At the r2SCAN level, magnesium orthovanadate (Mg<sub>3</sub>V<sub>2</sub>O<sub>8</sub>) in #64 shows a total (electronic + ionic) dielectric constant of 9.0. In experiments on it, the static permittivity is 9.1 (orthorhombic, ceramic, at microwave frequency). At the r2SCAN+rVV10 level, Ca<sub>3</sub>EuBr<sub>8</sub> in #166 shows an averaged Ca self-IFC of 82 N/m, an averaged Eu self-IFC of 90 N/m and an averaged Br self-IFC of 53 N/m.